First-principles data

IrAgCuAl (space group F-43m) by HSE06 → ΔEf -0.25 eV atom⁻¹
TiAgB (space group Cmcm, #63), (100)-plane biaxial strain: +1.2% by BLYP → DOS within ~0.2 eV of EF 0.459 states/eV per atom